{"compound": "orthorhombic La₅ON₄", "space_group": "Immm, #71", "method": "r2SCAN", "imaginary part of the interband dielectric function at 3 eV": 3.1, "imaginary part of the interband dielectric function at 5 eV": 5.6}
{"compound": "Ce3B2N4", "space_group": "Immm", "method": "r2SCAN", "imaginary part of the interband dielectric function at 0.5 eV": 50, "imaginary part of the interband dielectric function at 0.75 eV": 27, "imaginary part of the interband dielectric function at 1 eV": 15, "imaginary part of the interband dielectric function at 1.25 eV": 9.8, "imaginary part of the interband dielectric function at 1.5 eV": 8.6, "imaginary part of the interband dielectric function at 2 eV": 8.4}
{"compound": "Ta2CoB2", "space_group": "Immm", "method": "r2SCAN", "imaginary part of the interband dielectric function at 3 eV": 14, "imaginary part of the interband dielectric function at 5 eV": 11}
{"compound": "tetragonal TbFeSi", "space_group": "P4/nmm, #129", "method": "r2SCAN", "imaginary part of the interband dielectric function at 0.5 eV": 67, "imaginary part of the interband dielectric function at 0.75 eV": 38, "imaginary part of the interband dielectric function at 1 eV": 26, "imaginary part of the interband dielectric function at 1.25 eV": 23, "imaginary part of the interband dielectric function at 1.5 eV": 19, "imaginary part of the interband dielectric function at 2 eV": 15}
{"compound": "orthorhombic Ta₂Al₅Ge₅", "space_group": "Cmcm, #63", "method": "r2SCAN", "imaginary part of the interband dielectric function at 3 eV": 28, "imaginary part of the interband dielectric function at 5 eV": 13}
{"compound": "SrAg4In", "space_group": "F-43m", "method": "r2SCAN", "imaginary part of the interband dielectric function at 0.5 eV": 97, "imaginary part of the interband dielectric function at 0.75 eV": 23, "imaginary part of the interband dielectric function at 1 eV": 11, "imaginary part of the interband dielectric function at 1.25 eV": 20, "imaginary part of the interband dielectric function at 1.5 eV": 33, "imaginary part of the interband dielectric function at 2 eV": 24}
{"compound": "hexagonal Ti₂NbB₆", "space_group": "P6/mmm, #191", "method": "r2SCAN", "imaginary part of the interband dielectric function at 0.5 eV": 17, "imaginary part of the interband dielectric function at 0.75 eV": 21, "imaginary part of the interband dielectric function at 1 eV": 22, "imaginary part of the interband dielectric function at 1.25 eV": 20, "imaginary part of the interband dielectric function at 1.5 eV": 20, "imaginary part of the interband dielectric function at 2 eV": 20}
{"compound": "monoclinic AuAlTe", "space_group": "C2/m, #12", "method": "r²SCAN+rVV10", "imaginary part of the interband dielectric function at 3 eV": 17, "imaginary part of the interband dielectric function at 5 eV": 7.6}